Simulation summary

Crystal, Symmetry, System, Theory, Wavenumber below which vibrational modes carry 50% of the heat current [cm⁻¹], Wavenumber below which vibrational modes carry 90% of the heat current [cm⁻¹]
Sr-celsian (strontium aluminosilicate), No. 15, evaluated at temperature T = 300 K, DFT-r2SCAN, 98, 520
Lu3RuO7, Amm2, at 600 K, DFT-r2SCAN, 50, 264
BeI2, I41/acd, at 600 K, r2SCAN+rVV10, 20, 81
TbMoO4Cl, No. 12, evaluated at temperature T = 300 K, DFT-r2SCAN, 44, 194
CaNiPd3O8, No. 166, evaluated at temperature T = 300 K, r2SCAN+U, 79, 197
orthorhombic LaScO3, Pnma, at 300 K, DFT-r2SCAN, 54, 239
Ni2SiO4, Pnma, at 600 K, r2SCAN+U, 80, 182
AgZn2GaSe4, I-42m, at 300 K, DFT-r2SCAN, 28, 92
AgMgP2O7, C2, at 300 K, DFT-r2SCAN, 78, 245
Gd2NBr3, No. 2, evaluated at temperature T = 300 K, r2SCAN+rVV10, 26, 440
Zr5Sb3S, P63/mcm, at 300 K, DFT-r2SCAN, 67, 163
KLuO2, No. 166, evaluated at temperature T = 300 K, DFT-r2SCAN, 90, 157